## tetragonal YScZn(0 0 1) slab (P4/nmm)
DFT-r2SCAN results
r²SCAN adsorption energy E<sub>ads</sub> of molecularly adsorbed NH<sub>3</sub>: -0.81 eV

## C15b YMgNi<sub>4</sub>(1 1 1) slab
DFT-r2SCAN results
r²SCAN adsorption energy E<sub>ads</sub> of molecularly adsorbed NH<sub>3</sub>: -0.95 eV

## hexagonal CaZnGe(0001) slab (P6<sub>3</sub>/mmc)
DFT-r2SCAN results
r²SCAN adsorption energy E<sub>ads</sub> of molecularly adsorbed NH<sub>3</sub>: -0.87 eV